crystal  symmetry  functional  volume of the conventional unit cell [Å³]  number of atoms in the cell
Ca2Pd2Au3  C2/m  PET-OMat-S (machine-learned potential)  291.1  14